crystal & symmetry & experiment & functional & result \\
\hline
cubic CaZrO3 & Pm-3m & CaZrO3 (perovskite type, Pnma): density 4.621 g/cm³ (X-ray cell volume) & r2SCAN & mass density 4.28 g/cm^3; energy above the convex hull of competing phases 198 meV per atom; energy of cohesion 6.66 eV atom⁻¹ \\
LaB2C6 & Pmmm & - & r2SCAN & mass density 3.78 g/cm^3; energy above the convex hull of competing phases 122 meV per atom; energy of cohesion 7.05 eV atom⁻¹; density of states at the Fermi level 0.21 per eV per atom \\
F$_5$Na$_2$Ni & C2/c & - & r²SCAN+U & mass density 3.30 g/cm^3 \\
tribarium diantimonide (Ba$_3$Sb$_2$) & Cmcm & - & r2SCAN & mass density 4.61 g/cm^3; energy above the convex hull of competing phases 69 meV per atom; energy of cohesion 3.48 eV atom⁻¹ \\